r2SCAN+U predicts that MgCo2MnO6 (R3, rhombohedral) has a unit-cell volume (hexagonal axes, Z = 3) of 271.8 Å³. r2SCAN+U predicts that Cs23Ti12O35 (Cm) has a conventional cell volume of 3332 Å³ and a number of formula units Z of 2. r²SCAN predicts that Zr2ZnC (P6_3/mmc, hexagonal) has a unit cell volume (8 atoms) of 136.7 Å³. PBEsol gives Ca4AgPd3Zn2 (C2, monoclinic) a volume of the unit cell of 424.8 Å³, a number of formula units Z of 2 and a volume per atom of 21.24 Å³. RPBE+D3 gives rhombohedral indium oxide a unit cell volume (hexagonal axes) of 400.7 Å³ and a number of atoms in the cell of 30. r2SCAN+rVV10 predicts that CsSe4 (P2_1/c, monoclinic) has a unit-cell volume (Z = 4) of 626.8 Å³ and a volume per atom of 31.34 Å³. r²SCAN gives YGe3 (Pm-3m) a volume of the conventional unit cell of 79.56 Å³ and a number of atoms in the cell of 4. r2SCAN+U gives CrSi2O5 (Imma, orthorhombic) a cell volume (32 atoms) of 652.8 Å³ and a volume per atom of 20.40 Å³. PET-OMat-S (machine-learned potential) predicts that Nd2PtCu (Amm2, orthorhombic) has a cell volume of 193.6 Å³ and a number of atoms in the cell of 8. r²SCAN predicts that CaNi2As2 (I4/mmm, tetragonal) has a volume of the conventional unit cell of 163.4 Å³, a number of atoms in the cell of 10 and a volume per atom of 16.34 Å³. r2SCAN+rVV10 predicts that C13H19AlCl2N2 (C2/c, monoclinic) has a unit cell volume of 1527 Å³ and a number of atoms in the cell of 148. r²SCAN predicts that Ca2Cd2As3 (C2/m, monoclinic) has a volume of the conventional unit cell of 678.2 Å³ and a number of formula units Z of 4. PET-MAD-S 1.6 (machine-learned potential) predicts that HfZrTi2Si4 (Pmmm, orthorhombic) has a unit-cell volume of 128.9 Å³ and a number of formula units Z of 1. r²SCAN predicts that Ti2Ag (P-3m1, trigonal) has a volume of the unit cell (9 atoms) of 155.3 Å³. SevenNet-0 (machine-learned potential) predicts that NiCu4Al2 (R-3m, rhombohedral) has a unit cell volume (hexagonal axes) of 264.2 Å³, a number of atoms in the cell of 21 and a volume per atom of 12.58 Å³. PBE predicts that HgGeAsBi (R3m, rhombohedral) has a volume of the unit cell (hexagonal axes, 12 atoms) of 380.5 Å³ and a volume per atom of 31.71 Å³. PBE gives La5Co3Ga2 (I2_13, cubic) a volume of the unit cell (40 atoms) of 930.8 Å³. PBEsol gives Na2Ni2CS (P4mm, tetragonal) a unit-cell volume (Z = 1) of 102.5 Å³ and a volume per atom of 17.09 Å³. r²SCAN predicts that CuGeAsTe (R3m, rhombohedral) has a cell volume V (hexagonal axes, Z = 3) of 294.4 Å³. r2SCAN+rVV10 gives CsTlY2Se4 (P-6m2) a unit cell volume of 241.4 Å³ and a number of formula units Z of 1. MACE-MPA-0 (machine-learned potential) gives Ca2AlBiO6 (Fm-3m, cubic) a cell volume V (Z = 4) of 506.4 Å³. MACE-MPA-0 (machine-learned potential) predicts that L12 LaPd3 (Pm-3m, cubic) has a unit cell volume (Z = 1) of 76.81 Å³. r²SCAN predicts that VNi (P4/mmm, tetragonal) has a cell volume V (Z = 1) of 23.15 Å³. r²SCAN predicts that PdAu3In (Cmcm, orthorhombic) has a unit-cell volume of 350.4 Å³, a number of formula units Z of 4 and a volume per atom of 17.52 Å³. LDA predicts that CaMgBiCl (R-3m, rhombohedral) has a conventional cell volume (hexagonal axes, Z = 6) of 639.3 Å³. vdW-DF3-opt1 gives GaPSSe3 (P1) a volume of the unit cell (Z = 1) of 146.4 Å³ and a volume per atom of 24.39 Å³. r2SCAN+rVV10 predicts that BaAg3Bi2 (C2/m, monoclinic) has a cell volume V of 653.0 Å³ and a number of atoms in the cell of 24. r²SCAN gives alpha-Ta5Si3 (I4/mcm) a conventional cell volume (Z = 4) of 505.0 Å³. PET-MAD-S 1.6+D3(BJ) (machine-learned potential) gives cubic BaF2 (Fm-3m) a volume of the conventional unit cell (12 atoms) of 235.1 Å³. SevenNet-0 (machine-learned potential) gives Ga2AlN2As (Imm2, orthorhombic) a unit-cell volume (Z = 2) of 177.7 Å³. PBEsol gives In2AsSb (Cm) a unit cell volume of 197.3 Å³, a number of formula units Z of 2 and a volume per atom of 24.67 Å³. optB88-vdW gives FeAsSe (P21/c) a cell volume of 197.1 Å³ and a number of atoms in the cell of 12.